Computed values

* R-3m Sb2Te3(0001) on P63/mmc MoSe2(0001), fit 2: r²SCAN+rVV10 with HSE06 band edges valence band offset ΔEv (positive if lower in MoSe2) 0.516 eV, conduction band offset ΔEc (positive if lower in MoSe2) -0.674 eV
* Tl2CdSnTe4 (I-42m): r²SCAN+rVV10 and r²SCAN (remark: signs depend on the cell's orientation) piezoelectric matrix element e14 (stress-charge form) 0.17 C m⁻², piezoelectric matrix element e36 (stress-charge form) 0.22 C m⁻²
* triclinic Mo2RuSe4 (P-1, no. 2): HSE06 + SOC undoped thermopower at 600 K with ∇T along the direction of best electrical conduction 126 uV/K, undoped thermopower at 900 K with ∇T along the direction of best electrical conduction 118 uV/K, intrinsic thermopower along the second most conductive direction at 600 K 112 uV/K, intrinsic thermopower along the second most conductive direction at 900 K 111 uV/K, Seebeck coeff. (intrinsic, 3rd most conductive direction, 600 K) 195 uV/K, Seebeck coeff. (intrinsic, 3rd most conductive direction, 900 K) 134 uV/K
* monoclinic TiFeAsSe2 (Pm, no. 6): r²SCAN+rVV10 density 5.90 g/cm3, decomposition energy (negative if stable) 88 meV atom⁻¹, atomization energy per atom 4.41 eV per atom, N(EF) 0.43 per eV per atom
* orthorhombic SnAg2SeS2 (Cmc2_1, no. 36), S-site N: r²SCAN+rVV10 with HSE06 band edges ZPL for capture of a valence-band hole (initial charge state -1) 0.75 eV, E_rel (h⁺ capture at q = -1) 0.22 eV, mean phonon energy ħω for hole capture at q = -1 26 meV, classical hole capture barrier (q = -1) 0.33 eV, emission peak energy for radiative hole capture in charge state -1 0.54 eV, PL FWHM (300 K, hole capture, initial charge -1) 0.26 eV
* monoclinic Ti6ON5 (C2/m, no. 12): r2SCAN meta-GGA E_form -2.1 eV per atom
* trigonal TaHfLaO6 (P-31c, no. 163): r2SCAN meta-GGA frequency of the highest phonon mode 748 cm⁻¹, mean phonon frequency 339 cm⁻¹, Debye temperature from the mean phonon frequency 650 K, largest frequency gap in the phonon band structure 52 cm⁻¹, zero-point energy (ZPE) 63.1 meV atom⁻¹, specific heat capacity at constant volume cV (T = 298 K) 0.293 kJ/(kg K)
* rhombohedral C12H12CrO6 (R3c, no. 161): r²SCAN+rVV10 number of electrons in occupied 2p states per O atom 4.3, DOS-weighted average of E − E_VBM over occupied O 2p states -5.64 eV
* Cu2MnSn (Fm-3m), (110) surface: r2SCAN meta-GGA WF 4.5 eV
* tetragonal Ga2Mg2SrN4 (P4/m, no. 83): r2SCAN meta-GGA static k value 18
* monoclinic CuI2O6 (P2_1/m, no. 11): r²SCAN+rVV10 calculated minimum direct band gap 1.21 eV, calculated Eg^SOC 1.07 eV
* triclinic SnRb4O4 (P-1, no. 2), p-type carriers: r²SCAN + SOC (remark: The holes are so heavy that they may hop rather than move in bands, which the calculation assumes) (PF/τ)_max (300 K) 5.2 ×10¹⁰ W/(m K² s), (PF/τ)_max (600 K) 4.9 ×10¹⁰ W/(m K² s)
* wurtzite GaN (P63mc), Sc on Ga's site next to interstitial F: HSE06 hybrid DFT (remark: Sc_Ga–F_i can rearrange into a lower defect) M_tot (q = -1) 0 Bohr magnetons
* breyite (CaSiO3) (P-1, no. 2), Si vacancy, crystallographic site 2i, (x, y, z) = (0.27, 0.77, 0.98): r²SCAN with HSE06 band edges (remark: further charges may be stable) (2+/1+) double donor level above the valence band 1.06 eV, (2+/1+) double donor level below the conduction band 5.54 eV, (1+/0) donor level above the valence band 1.40 eV, (1+/0) donor level below the conduction band 5.19 eV, (0/1-) acceptor level above the valence band 2.51 eV, (0/1-) acceptor level below the conduction band 4.08 eV
* HfFeGe2 (Pbam): r2SCAN meta-GGA net spin moment 0.0 μB per atom
* tetragonal PdCoLa2C (P4/mmm, no. 123): r2SCAN meta-GGA bulk modulus B 93 GPa